Y2SbO2 [I4/mmm] by r2SCAN -> CIELAB lightness 67, a* 30, color parameter b* 41, chroma (C*ab) 51
Y6Pt5Ag [Immm] by r2SCAN -> N(EF) 0.58 per eV per atom
nickel platinum boride Ni3Pt2B2 [C2/m] by r2SCAN -> middle principal plasma frequency normalised by the highest 0.86, solar absorptance αs (flat surface) 37 %, light transmittance τv of a layer of thickness 10 nm under daylight illumination 26 %, plasmonic quality factor −ε1/ε2 at 633 nm 0.31, spectral reflectance at 633 nm 61 %, 633 nm reflectivity contrast between light polarizations 9 points
Ni9Cu2Ga [P4/mmm] by r2SCAN -> interband contribution to ε2 at 0.5 eV 94, interband contribution to ε2 at 0.75 eV 68, interband contribution to ε2 at 1 eV 44, interband contribution to ε2 at 1.25 eV 31, interband contribution to ε2 at 1.5 eV 22, interband contribution to ε2 at 2 eV 18
strontium hafnium oxide Sr2Hf3O8 [C2/m], substitutional Al impurity at the Hf site (Al_Hf), site 4h at 0 0.26 0.5 by r²SCAN with HSE06 band edges (remark: further charges may be stable) -> zero-phonon line (ZPL) for electron capture at q = 0 4.62 eV, Franck–Condon relaxation energy on electron trapping by the 0 charge state 1.64 eV, mean phonon energy ħω for electron capture at q = 0 47 meV, Huang–Rhys factor (lower bound) for electron capture in the 0 charge state 34.7, classical ΔEb for nonradiative electron capture at charge 0 1.35 eV, emission peak energy for radiative electron capture in charge state 0 2.98 eV
UBr2F2 [C2/m] by HSE06 -> calculated Eg^dir 3.12 eV
barium neptunium molybdenum oxide Ba2NpMoO6 [I4/m] by r²SCAN+U -> electron effective mass in the ab plane 3.7 m_0
titanium tantalum carbide Ti4TaC4 [I4/m] by r2SCAN -> worst-axis ρ0λ 18.0 ×10⁻¹⁶ Ω m²
La2AgAlTe5 [Cmc21] by r²SCAN+rVV10 -> silver phonon band centre 58 cm^-1, lanthanum phonon band centre 94 cm^-1, aluminum phonon band centre 269 cm^-1, tellurium phonon band centre 98 cm^-1
In4SbAs3 [P-43m] by r²SCAN+rVV10 -> ΔEf -0.30 eV/atom
Au-Ag-Ga compound Au2AgGa [P4/mmm] by r2SCAN -> number of electrons in occupied 4p states per Ga atom 2.4, Ga 4p-band center vs. EF (occupied states) -4.17 eV
KHgC2N2I [Cmcm] by HSE06 -> calculated largest energy gap near the Fermi level 3.598 eV, calculated E_LUMO − E_HOMO 3.598 eV